tetragonal NiCoBaGe2 in I-4m2, #119; r2SCAN; maximum sphere-projected spin moment: 1.42 Bohr magnetons
tetragonal Co4ScB4 in P42/nmc, #137; r2SCAN; maximum sphere-projected spin moment: 0.59 Bohr magnetons
monoclinic MnY2Ge2 in C2/m, #12; r2SCAN; maximum sphere-projected spin moment: 3.64 Bohr magnetons
Cr2Se3S in P3m1; r2SCAN+rVV10; maximum sphere-projected spin moment: 2.11 Bohr magnetons
Ti8CrSb2 in Immm; r2SCAN; maximum sphere-projected spin moment: 0.83 Bohr magnetons
monoclinic Mn3Mg2O8 in C2/m, #12; r2SCAN+U; maximum sphere-projected spin moment: 2.63 Bohr magnetons
Fe3CoAl4 in P4/mmm; r2SCAN; maximum sphere-projected spin moment: 2.19 Bohr magnetons
triclinic Cu5O10P2 in P-1, #2; r2SCAN; maximum sphere-projected spin moment: 0.65 Bohr magnetons
monoclinic NbFeTe3 in P21/m, #11; r2SCAN+rVV10; maximum sphere-projected spin moment: 2.85 Bohr magnetons
tetragonal CoAgPO4 in I-4, #82; r2SCAN+U; maximum sphere-projected spin moment: 2.53 Bohr magnetons
α-IrV; r2SCAN; maximum sphere-projected spin moment: 0.23 Bohr magnetons
tetragonal Yb2Ba3O5Te in P4/mmm, #123; r2SCAN; maximum sphere-projected spin moment: 0.91 Bohr magnetons